First-principles data

Within r²SCAN+rVV10 shifted to the HSE06 gap, orthorhombic Cs2 Hg1 S2 [Pbam] is found to have a photon energy at which the direct absorption coefficient reaches 1 μm⁻¹ of 3.66 eV, a theoretical absorption onset relative to the band gap of 0.37 eV, a photon energy at which the direct absorption coefficient reaches 10 μm⁻¹ of 3.91 eV, a direct contribution to the absorption coefficient at 589 nm of 0.00 per μm and an ideal PCE at 0.5 μm absorber thickness (direct transitions only) of 0.8 %.
trigonal Am6 S14 Si2 Zn1 [P3] was studied in r2SCAN, where its distance between the nearest silicon and sulfur atoms equals 2.08 Å, its distance between the nearest zinc and sulfur atoms equals 2.52 Å and its distance between the nearest americium and sulfur atoms equals 2.78 Å.